We ran PET-OMat-S (machine-learned potential) on Cu2Se3Si (Cm, monoclinic) (chemically ordered, Cm) and found that its formation energy per atom is -0.19 eV/atom.